InPS4 [I-4], hole carriers by HSE06 + SOC → Seebeck coefficient (1e+18 cm⁻³ doping, 600 K) 664 μV K⁻¹, Seebeck coefficient (1e+19 cm⁻³ doping, 600 K) 467 μV K⁻¹, Seebeck coefficient (1e+20 cm⁻³ doping, 600 K) 276 μV K⁻¹, Seebeck coefficient (1e+21 cm⁻³ doping, 600 K) 126 μV K⁻¹
BaHfN2 [P4/nmm], hole carriers by HSE06 + SOC → Seebeck coefficient (1e+18 cm⁻³ doping, 600 K) 688 μV K⁻¹, Seebeck coefficient (1e+19 cm⁻³ doping, 600 K) 491 μV K⁻¹, Seebeck coefficient (1e+20 cm⁻³ doping, 600 K) 302 μV K⁻¹, Seebeck coefficient (1e+21 cm⁻³ doping, 600 K) 136 μV K⁻¹
Ca2GeSe3 [Immm], CB electrons by HSE06 + SOC → Seebeck coefficient (1e+18 cm⁻³ doping, 600 K) -573 μV K⁻¹, Seebeck coefficient (1e+19 cm⁻³ doping, 600 K) -376 μV K⁻¹, Seebeck coefficient (1e+20 cm⁻³ doping, 600 K) -185 μV K⁻¹, Seebeck coefficient (1e+21 cm⁻³ doping, 600 K) -58 μV K⁻¹
Zn2SeS [P3m1], hole carriers by HSE06 + SOC → Seebeck coefficient (1e+18 cm⁻³ doping, 600 K) 558 μV K⁻¹, Seebeck coefficient (1e+19 cm⁻³ doping, 600 K) 363 μV K⁻¹, Seebeck coefficient (1e+20 cm⁻³ doping, 600 K) 193 μV K⁻¹, Seebeck coefficient (1e+21 cm⁻³ doping, 600 K) 81 μV K⁻¹